At the r2SCAN+rVV10 level, europium oxybromide (space group No. 129) shows a spin polarisation of current of 100 %.
At the r2SCAN+rVV10 level, non-crystalline Zn₀.₇₉In₀.₁₃Mg₀.₀₈Ox (remark: a learned potential made the glass) shows a mean Born charge (In) of 3.11 e, a mean Born charge (Mg) of 2.03 e, a mean Born charge (O) of -2.07 e and a mean Born charge (Zn) of 2.07 e.
According to r2SCAN+rVV10, MnC₁₀O₂N₈H₈ (space group No. 2) has an electron mass (at 3° from [01−1]) of 1.1 m_e, an electron mass (at 6° from the normal to the bc plane) of 4.9 m_e and an electron mass (at 9° from [011]) of 36 m_e.
At the r2SCAN+rVV10 level, the Cs₂GeSe₃ (11-1) surface (space group No. 12) (terminated by Cs over Se) shows a tensile surface stress averaged over directions of 0.1 N/m.
At the GGA-PBEsol level, Cd₃MgS₃Se (space group No. 156) (+2.4% biaxial strain in the (0001) plane) shows a lowest optical phonon at the zone centre (negative if imaginary) of 33.06 cm⁻¹.
At the r2SCAN+U level, NiP2O7 (space group P21) shows an electron mass (along [10−1]) of 0.69 m_e, an electron mass (along b) of 0.76 m_e and an electron mass (at 23° from [101]) of 3.8 m_e.
At the r2SCAN with HSE06 band edges level, Nᵢ in calcium cyanamide (space group No. 166) shows a transition level above valence band (+1/0) of 1.91 eV, a transition level below conduction band (+1/0) of 2.91 eV, a transition level above valence band (0/-1) of 2.00 eV, a transition level below conduction band (0/-1) of 2.82 eV, a transition level above valence band (-2/-3) of 4.32 eV and a transition level below conduction band (-2/-3) of 0.50 eV.
At the HSE level, Pr2O2Se (space group P-3m1) (remark: 4f levels left out) shows a theoretical band gap of 3.1 eV.
At the r²SCAN level, GaRh₅Mg₆ (space group No. 71) shows an elastic constant (C11) of 212 GPa, an elastic constant (C12) of 88.8 GPa, an elastic constant (C13) of 54.0 GPa, an elastic constant (C22) of 139 GPa, an elastic constant (C23) of 106 GPa and an elastic constant (C33) of 200 GPa.
According to r2SCAN+rVV10, C₁₂H₈ClN₃OS (space group No. 2) has a nearest neighbours (C–Cl) of 1.74 Å.
According to GGA-PBEsol, GaPtSi (space group No. 129) has a bulk modulus of 145 GPa.
At the SevenNet-l3i5 (machine-learned potential) level, ScInN₂ (space group No. 156) shows a volume of 14 Å³ per atom.
According to r²SCAN, Zn₁₇Ba₂ (space group No. 166) has a reflectance (450 nm) of 74 %, a reflectance (550 nm) of 72 %, a reflectance (633 nm) of 71 % and a reflectance (650 nm) of 71 %.
According to r²SCAN, Rh₂LaSi₂ (space group No. 129) (remark: metallic, and in good metals electrons carry most of the heat) has a bulk over shear modulus of 2.65, a longitudinal sound speed of 5.47 km/s, a transverse sound speed of 2.74 km/s, a mean sound speed of 3.07 km/s, a Debye temperature of 352 K and a minimum lattice thermal conductivity of 0.90 W/(m K). As measured, Rh2LaSi2 (I4/mmm) has a Debye temperature of 330 K.
According to HSE, AgEuTeF (space group No. 129) has a theoretical band gap of 1.9 eV.
According to HSE, a random solid solution of Cu₀.₂₅Ag₀.₇₅GaS₂ (space group No. 122) has a theoretical band gap with spin-orbit coupling of 2.10 eV and a theoretical gap bowing of 0.60 eV.
According to r²SCAN, PdZnBi₂O₆ (space group No. 146) has an electron Frohlich coupling of 1.39, an electron polaron binding of 59 meV, an electron polaron mass of 0.86 m_e, a hole Frohlich coupling of 2.44, a hole polaron binding of 105 meV and a hole polaron mass of 3.2 m_e.
According to r²SCAN, GaInCa₂N₂ (space group No. 99) has a formation energy of -0.8 eV per atom.
According to r²SCAN, La2PdAl7 (space group I41md) has a nearest neighbours (Pd–Al) of 2.46 Å, a nearest neighbours (Al–Al) of 2.57 Å and a nearest neighbours (La–Al) of 3.23 Å.
According to r2SCAN+rVV10, Ga4Sn3O12 (space group P-1) has a theoretical band gap of 2.4 eV.
According to r2SCAN+rVV10, Al₂Sr₃As₄ (space group No. 15) has a net magnetic moment of 0.0 μB per atom.
According to r2SCAN+U, CrP₄O₁₂ (space group No. 4) has an energy above hull of 65 meV/atom and a density of 2.50 g/cm³.
At the r²SCAN level, Rh₃RuSr₂Si₄ (space group No. 115) shows a wavelength (dip in reflectance) of 490 nm and a reflectance (dip in reflectance) of 39 %.
At the HSE level, CoAg₃ (space group No. 139) (remark: not the ground state) shows a volume of 17 Å³ per atom.
According to r²SCAN, A15 GaMo₃ has a lattice constant a of 4.947 Å. Experimentally, GaMo3 (Pm-3n) has a = 4.943 Å (β-W type).
At the r²SCAN level, AlGaAg₂O₄ (space group No. 164) shows a hole mass (in the ab plane) of 1.8 m_e and a hole mass (along c) of 3.2 m_e.
At the r²SCAN level, AlPdNiMn (space group No. 216) shows a permittivity at 633 nm (ε1) of -1.7 and a permittivity at 633 nm (ε2) of 10.
At the r²SCAN level, BiAg₈Se₆ (space group No. 148) shows a resistivity times mean free path along worst axis of 66.0 ×10⁻¹⁶ Ω m².
At the r²SCAN level, HfBe₂ (space group No. 191) (+1.5% uniaxial strain along [11-20]) shows a density of states within about 0.2 eV of the Fermi level of 0.490 states/eV per atom, a mean Fermi velocity of 5.508 10⁵ m/s, an energy relative to the unstrained cell of 2.090 meV/atom and a uniaxial stress, positive in tension of 3.558 GPa.
According to r²SCAN, Y2RuZn16 (space group R3m) has a mean Bader charge (Y) of 1.65 e, a mean Bader charge (Ru) of -0.75 e and a mean Bader charge (Zn) of -0.16 e.
According to SevenNet-l3i5 (machine-learned potential), Co₃Cr₂ (space group No. 139) has a volume of 11 Å³ per atom.
According to r2SCAN+rVV10 shifted to the HSE06 gap, C14H12Br2O2 (space group P-1) has an onset of direct absorption at 1 per μm of 3.37 eV, a theoretical onset above band gap of 0.06 eV, an onset of direct absorption at 10 per μm of 3.49 eV, a direct absorption at 589 nm of 0.00 per μm and an efficiency of an ideal solar cell 0.5 μm thick by direct absorption of 1.8 %.